[GGA-PBEsol] LuPd2Sn in Fm-3m, No. 225: volume of the conventional unit cell = 290.4 Å³, number of atoms in the cell = 16